First-principles data

crystal	space group	functional	remark	result
CuInSn2SiN4	P21/c	r2SCAN+rVV10	-	volume of the unit cell (36 atoms) 526.3 Å³; volume per atom 14.62 Å³
ScAgAu	I4mm	AM05	-	volume of the unit cell (Z = 2) 107.3 Å³
orthorhombic RuW2NbO8	Cmmm, #65	PET-MAD-S 1.6 (machine-learned potential)	-	cell volume (24 atoms) 267.4 Å³
monoclinic Ag3In3Sn2	Pm, #6	PBEsol	-	unit cell volume (Z = 1) 182.7 Å³; volume per atom 22.83 Å³
orthorhombic Ag2Zn4AlGaSe8	Amm2, #38	PBEsol	-	volume of the conventional unit cell 745.2 Å³; number of atoms in the cell 32
rocksalt tin monosulfide	-	PBEsol	-	cell volume 193.1 Å³; number of formula units Z 4; volume per atom 24.13 Å³
trigonal BaSn2Te3	P-3m1, #164	PET-MAD-S 1.6 (machine-learned potential)	-	volume of the conventional unit cell 434.1 Å³; number of formula units Z 2; volume per atom 36.17 Å³
tetragonal perovskite RbTaO3	P4mm	MACE-MPA-0 (machine-learned potential)	-	volume of the conventional unit cell (5 atoms) 68.84 Å³
monoclinic In3GaPSb3	Pm, #6	CAM-B3LYP	-	unit-cell volume 246.2 Å³; number of formula units Z 1
orthorhombic Ti2PtSiGe	Pmc21, #26	HSE12s	-	unit cell volume 149.6 Å³; number of atoms in the cell 10; volume per atom 14.96 Å³
Sr2MgH6	P-3	r2SCAN+rVV10	-	unit cell volume 108.5 Å³; number of formula units Z 1
trigonal NaScS2O8	P-3m1, #164	PBEsol	-	unit cell volume (12 atoms) 158.2 Å³
orthorhombic Ta2P	Pnnm, #58	r²SCAN	-	unit cell volume 568.8 Å³; number of atoms in the cell 36
orthorhombic arsenic(III) oxide	Fdd2, #43	r2SCAN+D3(BJ)	-	cell volume (Z = 8) 671.0 Å³
orthorhombic Co2NiCuAl4	Amm2, #38	PBEsol	-	volume of the conventional unit cell (Z = 2) 188.2 Å³
orthorhombic GeSi2N4	Imma, #74	PBE	-	unit-cell volume 252.8 Å³; number of formula units Z 4
tetragonal TiFeNi14	P4/mmm, #123	r²SCAN	-	cell volume (Z = 1) 173.6 Å³
Cs2AgAuBr3Cl3	Fmm2	r²SCAN	-	unit cell volume (40 atoms) 1284 Å³; volume per atom 32.10 Å³
cubic RhCuAl2	Fm-3m, #225	PBEsol	-	unit-cell volume 209.8 Å³; number of formula units Z 4
orthorhombic Ga2AlN3	Imm2, #44	r²SCAN	-	cell volume 132.6 Å³; number of formula units Z 2; volume per atom 11.05 Å³
monoclinic BaSr2Cu3O6	C2/m, #12	PBEsol	-	conventional cell volume 325.6 Å³; number of formula units Z 2
kotulskite (palladium monotelluride)	-	r²SCAN	-	unit cell volume (4 atoms) 86.90 Å³
C3H9ISn	P21/m	LDA	-	volume of the conventional unit cell 330.5 Å³; number of formula units Z 2; volume per atom 11.80 Å³
monoclinic LiBaBiSe3	P21/m, #11	r2SCAN+rVV10	-	cell volume V 340.4 Å³; number of atoms in the cell 12
orthorhombic YPaIr2Ge4	Immm, #71	r²SCAN	-	volume of the conventional unit cell 611.2 Å³; number of formula units Z 4; volume per atom 19.10 Å³
hexagonal zirconium diiodide	P63/mmc, #194	HSE06+D3	-	volume of the unit cell 170.2 Å³; number of formula units Z 2
tetragonal LaSc2InN4	I4/mmm, #139	PET-OMAD-S (machine-learned potential)	-	volume of the conventional unit cell 214.4 Å³; number of atoms in the cell 16
rhombohedral Hg2PI	R3m, #160	PBE	-	conventional cell volume (hexagonal axes, 12 atoms) 409.8 Å³
monoclinic Cs3Mg3Br7Cl2	C2/m, #12	SevenNet-0 (machine-learned potential)	-	cell volume V 992.6 Å³; number of atoms in the cell 30; volume per atom 33.09 Å³
Mn3FePt4	P4/mmm	r²SCAN	not the ground state	unit cell volume (8 atoms) 117.8 Å³
monoclinic MgRh2Zn2	C2/m, #12	r²SCAN	-	unit cell volume 142.6 Å³; number of atoms in the cell 10
orthorhombic ScInZnSe3	Cmcm, #63	r2SCAN+rVV10	-	volume of the conventional unit cell (Z = 4) 578.4 Å³